Simulation summary

CrPd12V3 (P4/mmm) by r2SCAN → mean Bader basin volume (V) 10.1 Å³, mean Bader basin volume (Cr) 10.9 Å³, mean Bader basin volume (Pd) 16.1 Å³
AgHf2O7V (P-3), without spin polarization by r2SCAN+U → density 6.71 g/cm³
Cd2UF8 (I-42m) by r2SCAN+U shifted to the HSE06 gap → onset of direct absorption at 1 per μm 5.84 eV, calculated onset above band gap 2.54 eV, onset of direct absorption at 10 per μm 7.16 eV, direct absorption at 589 nm 0.00 per μm, efficiency of an ideal solar cell 0.5 μm thick by direct absorption 0.4 %
barium manganate(V) (R-3m), neutral Mn vacancy (V_Mn), at the Mn-rich extreme by r2SCAN+U (remark: ends as another defect, in which one O atom has moved into the empty site) → formation energy 8.1 eV
C28H10F8Te4 (P21/c) by MS-B86bl (remark: doubtful: it includes the strain energy of another functional's geometry) → formation energy -0.1 eV/atom
Ga9La3Zn2 (Immm) by r2SCAN (remark: metallic, and in good metals electrons carry most of the heat) → bulk over shear modulus 1.61, longitudinal sound speed 4.39 km/s, transverse sound speed 2.56 km/s, mean sound speed 2.84 km/s, Debye temperature 310 K, minimum lattice thermal conductivity 0.71 W/(m K)
AuCuGa2Zr2 (P3m1) by HSE06 → calculated band gap 0.0 eV
Cr2O8SrY (F222) by r2SCAN+U → electrons per atom (filled shells, Y 4d) 1.1, band centre from the valence band top (filled shells, Y 4d) -4.84 eV, electrons per atom (filled shells, Cr 3d) 3.9, band centre from the valence band top (filled shells, Cr 3d) -5.71 eV, electrons per atom (filled shells, O 2p) 4.8, band centre from the valence band top (filled shells, O 2p) -4.31 eV
Ba3O9Pd2Sc (P-3m1) by r2SCAN → site moments (Pd) 0.15 μB
ordered Hf0.5Ti0.5MoN (Pm) by MACE-MPA-0 (machine-learned potential) (remark: without LO-TO splitting) → highest zone-center phonon frequency 500 cm-1
Fe2MnPt (I4/mmm) by r2SCAN → magnetisation 0.46 T, spin polarisation at Fermi level -46 %
CoFeMnO12P3 (Pm) by HSE06 → sizes of the largest moments within atomic spheres (Fe) 4.02 μB, sizes of the largest moments within atomic spheres (Mn) 3.29 μB, sizes of the largest moments within atomic spheres (Co) 3.06 μB, sizes of the largest moments within atomic spheres (O) 0.15 μB
Ba2F2O (Ibam) by HSE06 → calculated least direct gap 4.36 eV, calculated band gap with spin-orbit coupling 4.30 eV
ordered Sc0.25In0.25Ga0.5N (P3m1), under 1.5 GPa by HSE06 → calculated band gap 2.3 eV
ordered Mg0.5Zn0.5Se (Pmc2_1), Se self-interstitial (Se_i), growth conditions most conducive to defect formation by r2SCAN+rVV10 with HSE06 band edges (remark: further charges may be stable) → formation energy with Fermi level at valence band top (charge 0) 1.15 eV, formation energy with Fermi level at valence band top (charge -2) 6.58 eV
NaGaGeO4 (I-4) by PBEsol (remark: without LO-TO splitting) → highest zone-center phonon frequency 812 cm-1
AsHO5SrZn (P2_12_12_1) by r2SCAN (remark: signs depend on the cell's orientation) → second-harmonic coefficient (d14) -0.18 pm/V
Mn2Pd4SbSn (R-3m) by r2SCAN → states at Fermi level with spin-orbit coupling 0.40 per eV per atom
Ca2Sb2Zn (Ibam), temperature: 300 K by r2SCAN+rVV10 → frequency below which heat is carried (50%) 30 cm-1, frequency below which heat is carried (90%) 89 cm-1
H8Mg2W (I-42m) by r2SCANh → net magnetic moment 0.0 μB/atom
P-6m2 TaN(10-10) on P-3m1 CaMg2Bi2(0001), fit 2 by r2SCAN+rVV10 with HSE06 band edges (remark: this method failed a lab check: a barrier's change between two metals on one substrate) → electron barrier 1.15 eV
Pt3RuSi4Th2 (P-4m2) by r2SCAN → states at the Fermi level 0.29 per eV per atom
CuCoSiS4 (Imma) by r2SCAN → mean Bader basin volume (Cu) 13.3 Å³, mean Bader basin volume (Co) 9.2 Å³, mean Bader basin volume (Si) 5.6 Å³, mean Bader basin volume (S) 20.2 Å³
Te in place of N at the interface of ZrB2(0001) on GaN(0001), 2.85×10¹⁴ per cm² by r2SCAN (remark: a lone dopant may differ; an idealized interface; this method failed its lab check on Si and Ge) → energy relative to the main interface site (in place of N, in the interior of GaN) 2.38 eV, energy relative to the main interface site (in place of N, in the sixth atomic layer of GaN) 2.00 eV, energy relative to the main interface site (in place of N, in the fourth atomic layer of GaN) 1.46 eV, energy relative to the main interface site (in place of N, in the second atomic layer of GaN) 0.00 eV
BiFeO6Ta (P4_2nm) by r2SCAN+U → log moment slope with log volume 0.10, hydrostatic bulk modulus 179 GPa
AsOY2 (Pmmn) by r2SCAN → colour CIELAB (L*) 58, colour CIELAB (a*) -5, colour CIELAB (b*) -1, colour CIELAB (C*) 5
Au4Pd4Pt (I4/mmm) by r2SCAN → reflectance (450 nm) 56 %, reflectance (550 nm) 62 %, reflectance (633 nm) 66 %, reflectance (650 nm) 67 %
GeNiZr4 (I422), (321) slab, without spin polarization by PBEsol → surface energy 2.0 J/m2
BaO10W3 (P2_1/c) by r2SCANh → electronic permittivity 3.87, lowest optical vibration at Γ 36 cm⁻¹, highest vibration at Γ, with the longitudinal shift 1036 cm⁻¹
Hf3MoSSe5Te2 (Pm) by rVV10 → density of states within about 0.4 eV of the Fermi level 0.484 states/eV per atom, energy of mixing from Mo4SSe5Te2 and Hf4SSe5Te2 in the Pm structure 26.89 meV/atom
zinc-blende ZnO, temperature: 300 K by r2SCAN → median free path (heat carriers) 120 nm, median speed (heat carriers) 3.0 km/s, median lifetime (heat carriers) 36 ps
As2Ba2Mn2O (C2/m), temperature: 600 K by r2SCAN → lattice thermal conductivity (a) 1.9 W/(m K), lattice thermal conductivity (b) 1.7 W/(m K), lattice thermal conductivity (c) 1.4 W/(m K)